r2SCAN+rVV10 predicts that C6H16CaN14O10 (P-1) has an effective mass of electrons of 36.00 m₀.
DFT-r2SCAN gives NiAuSb₂ (P3̄m1) a L* value of 84, a CIE 1976 a* coordinate of 1, a CIELAB b* of 4 and a C*_ab of 4.
PBEsol+U+D3(BJ)-ATM predicts that Zn6ZrO8 (Fm-3m) has a c44 of 79.62 GPa, a VRH Poisson's ratio of 0.314, a v_L (polycrystal) of 6.181 km/s, a transverse wave speed c_T in a polycrystalline solid of 3.218 km/s and a Debye temperature from elastic constants of 489.3 K.
DFT-r2SCAN predicts that IrSn3Ge (C2/m) has a DOS(E_F) (with SOC) of 0.26 per eV per atom.
r2SCAN+rVV10 predicts that Tl₃PaU₂Te₆ (C2/m) has a DOS(E_F) (with SOC) of 0.36 per eV per atom.
r2SCAN+U predicts that the (001) surface of orthorhombic YFeO3 (Pnma) (ending in O over 2 O and Y) has an energy separation of unfilled surface states below the conduction-band bottom of 0.14 eV and a half the trace of the surface stress tensor (tensile positive) of 4.4 N/m.
r2SCAN+rVV10 gives barium titanium selenide (C222₁) (remark: elastically unstable) a second-order elastic constant C44 of -2.1 GPa, a second-order elastic constant C55 of 0.5 GPa and a second-order elastic constant C66 of 25.6 GPa.
DFT-r2SCAN predicts that LaEuGa₃O₇ (Cmm2) has an ω_p of 0.93 eV, a √⟨v_F²⟩ of 1.45 ×10⁵ m/s, a product of resistivity and mean free path of 222 ×10⁻¹⁶ Ω m², a minimum plasma energy ħω_p of 0.92 eV, a maximum plasma frequency of 0.94 eV and a best-axis ρλ of 206 ×10⁻¹⁶ Ω m².
r2SCAN+rVV10 predicts that CaAgSnTe₃ (P2₁/m) has a volume per atom of 29 Å3/atom.
r2SCAN+rVV10 gives C₄H₁₀Cl₄MoO₂ (Cc) an electron effective mass for density of states calculations of 14 m₀, a conduction band effective density of states N_c at 300 K of 1.3e+21 cm^-3, an energy separation to the next conduction band of the same spin of 0.00 eV, an energy separation to the opposite-spin conduction band minimum of 0.87 eV, a hole eff. mass of 42 m₀ and a density-of-states mass m_d* for holes of 12 m₀.
DFT-r2SCAN predicts that LaYRu₂Zn (Imm2) has a magnitude of e²qQ/h at the Zn site of 27.2 MHz and a highest Zn NQR frequency of 7.74 MHz.
HSE06 with spin–orbit coupling predicts that the In₀.₁₈₇₅Al₀.₈₁₂₅As₀.₀₆₂₅P₀.₉₃₇₅/GaAs heterojunction on a (001) GaAs substrate has a CBM of GaAs relative to In₀.₁₈₇₅Al₀.₈₁₂₅As₀.₀₆₂₅P₀.₉₃₇₅ of 0.143 eV, a VBM of In₀.₁₈₇₅Al₀.₈₁₂₅As₀.₀₆₂₅P₀.₉₃₇₅ relative to GaAs of -0.823 eV, a calculated energy gap of In₀.₁₈₇₅Al₀.₈₁₂₅As₀.₀₆₂₅P₀.₉₃₇₅ of 1.984 eV and a calculated energy gap of GaAs of 1.304 eV.
DFT-r2SCAN gives YCoNi (Imma) a (ρλ)_max (worst transport axis) of 22.3 ×10⁻¹⁶ Ω m².
DFT-r2SCAN predicts that orthorhombic lead dibromide (external pressure of 6 GPa) has a maximum first-shell bond length around lead of 3.111 angstrom and a relative volume change of -14.97 %.
DFT-r2SCAN predicts that the (101) surface of Hf7ZrO16 (I-4m2) (ending in 2 O over 2 O and 4 Hf, from the bulk band edges) has a conduction band minimum below the vacuum level of 2.5 eV.
DFT-r2SCAN predicts that Li₂Hg₂In (P4/mbm) has a L* value of 89, a CIE 1976 a* coordinate of 4, a CIELAB b* of 3 and a C*_ab of 5.
r2SCAN+rVV10 shifted to the HSE06 gap gives GeAsSe (C2/m) a refractive index along the b axis at 589 nm of 3.19, a RI at 589 nm (vibration direction 4° from a) of 3.41 and a refractive index at 589 nm nearly normal to the ab plane of 3.81.
DFT-r2SCAN gives BaSn₃O₄ (P6̄2c) (absolute temperature 600 K) a median group speed of heat-carrying modes in the direction of poorest heat conduction of 1.3 km/s and a median relaxation time of heat-carrying phonons along the lowest-κ direction of 16 ps.
DFT-r2SCAN predicts that VFe₆Co (P4/mmm) has a volume-specific absorption cross-section σ_abs/V of a small sphere in H₂O (400–700 nm) of 11 μm²/μm³ and a volume-specific absorption cross-section σ_abs/V of a small sphere in H₂O (700–1350 nm) of 4.4 μm²/μm³.
r2SCAN+U predicts that Cu₃(PO₄)₂·H₂O (C2/c) has a Weiss temperature of -24 K.
derived from HSE06, and from the study of self-trapping (r2SCAN+rVV10, with the carrier's self-interaction removed), with any spin-orbit correction predicts that RbNa6Zn8InF24 (R3) has a calculated band gap (including any spin-orbit correction) minus the self-trapped hole level depth of 1.25 eV.
r2SCAN with HSE06 band edges gives a lanthanum dopant on a calcium site in SrCa(CO₃)₂ (Pmc2₁) (remark: further charges may be stable) an E(+/-) - E_VBM of 5.06 eV and an E_CBM - E(+/-) of 1.73 eV.
DFT (LDA) gives the (110) surface of AlY (Pm-3m) (7.6 Å film) (remark: doubtful: it includes the strain energy of another functional's geometry) a surface energy of 1.4 J m⁻².
DFT-PBEsol gives Ti₃Re₈Al (P3m1) (+3% equibiaxial strain in (0001), other strain components zero) (remark: doubtful: the average over energy may be far from the value at the Fermi level itself, and can even change the other way) a N(E) within ~0.4 eV of E_F of 0.868 states/eV per atom.
r2SCAN+rVV10 shifted to the HSE06 gap gives LuAuS₂ (P6₃/mmc) a static refractive index n(0) of 2.42, a high-frequency dielectric constant ε_∞ of 5.84, a refractive index n (λ = 589 nm) of 2.55, a long-wavelength refractive-index anisotropy of 0.310, a Δn(589 nm) of 0.354 and a direct absorption edge (α = 1 μm⁻¹) of 3.58 eV.
r2SCAN+rVV10 predicts that amorphous Si₀.₆₅₉N₀.₃₄₁:H (12 at.% H, mass density 2.165 g cm⁻³) (remark: a learned potential made the glass; this method failed its lab check; its conductivities tend to be low) has an Allen–Feldman thermal conductivity κ_AF at T = 600 K of 0.814 W/mK.
OFR2 gives AgHg₂AlS₄ (I4̄2m) a volume per atom of 23 Å3/atom.
r2SCAN+rVV10 with HSE06 band edges predicts that a magnesium monovacancy in ordered Mg₀.₅Hg₀.₅Te (I4̄2d) (growth conditions giving the lowest defect formation energy) (remark: further charges may be stable) has a formation energy with the Fermi level at midgap of 1.10 eV.
r2SCAN and PBEsol+U predicts that PdCrSnO₆ (P4₂nm) has a high-frequency dielectric constant ε_∞ of 13.3, an ionic dielectric constant ε_ion of 11.7, a refr. index of 3.64, an optical birefringence of 0.309, a normal-incidence reflectivity from ε_∞ of 0.324 and an electronic dipole polarizability of 18.5 Å³ per formula unit.
DFT-r2SCAN gives RbOH·H2O (P21/c) an effective mass of holes at 2° to the c-axis of 4.8 m₀, a m_h* along b of 7.2 m₀ and a m_h* (2° from a*) of 36 m₀.
DFT-r2SCAN gives Li2Cd2TeO6 (C2/m) an electron effective mass for density of states calculations of 0.39 m₀, a conduction band effective density of states N_c at 300 K of 6.1e+18 cm^-3, a ΔE to next CB of 3.32 eV, a hole eff. mass of 5.2 m₀, a density-of-states mass m_d* for holes of 6.2 m₀ and a valence-band effective DOS at 300 K of 3.9e+20 cm^-3.
r2SCAN with HSE06 band edges gives interstitial As in Ga7AlAs8 (F-43m) a no. of unpaired electrons for defect charge +1 of 0.00, a no. of unpaired electrons for defect charge 0 of 1 and a no. of unpaired electrons for defect charge -1 of 0.00.